Calculated properties

InAg₂BTe₄ (110) surface (space group I4̄, #82); r²SCAN; E_surf: 0.2 J m-2